Simulation summary

Within DFT (r2SCAN), Ag2Mg3F8 in C2/m, monoclinic is found to have a bulk/shear modulus ratio of 3.80, a v_l of 4.54 km/s, a transverse sound velocity of 2.00 km/s, a mean sound velocity v_m of 2.26 km/s, a T_Debye of 283 K and a minimum lattice thermal conductivity κ_min of 0.84 W/m-K.

Within DFT (r2SCAN), CaYNi4P4 in P4/mmm, tetragonal is found to have an unscreened intraband plasma energy of 4.17 eV, a lowest plasmon excitation energy of 18.85 eV, a solar absorptance at zero transmittance of 49 %, a VLT (10 nm film) of 34 %, an energy width ΔE of the hyperbolic window of 0.00 eV and an average interband contribution to Im(ε) in the 800–2500 nm range of 23.